DFT results

* strontium nickel bismuth phosphide SrNi₂BiP in I4mm, #107: PBEsol formation energy per atom -0.55 eV/atom
* lithium iron oxide Li₃FeO₄ in C2/m, #12: r²SCAN+U formation energy per atom -1.76 eV/atom
* Th₂N₂S in P-3m1, #164: HSE06 formation energy per atom -2.16 eV/atom
* Sc-Hf-Pt compound ScHfPt in Fddd, #70: PBE formation energy per atom -0.79 eV/atom
* HgCd₃Pb₂Se₂Te₄ in Cm, #8: r2SCAN formation energy per atom -0.48 eV/atom
* cesium lithium hydride CsLiH₂ in Pmna, #53: r2SCAN formation energy per atom -0.31 eV/atom
* lithium ruthenium germanide LiRuGe in Pnma, #62: r2SCAN formation energy per atom -0.31 eV/atom
* Ruddlesden-Popper CoSr₂O₄: r2SCAN formation energy per atom -2.29 eV/atom